Task: estimate the r2SCAN+rVV10 with HSE06 band edges result for I41/a CaMoO4(001) on Fd-3m C(100).
Answer: valence band offset (CaMoO$_4$ relative to C) -3.42 eV and conduction band offset (CaMoO$_4$ relative to C) -3.91 eV

Task: estimate the hybrid DFT (HSE06) result for orthorhombic BaGa$_4$Te$_7$ (Pmn2$_1$).
Answer: calculated electronic band gap 1.62 eV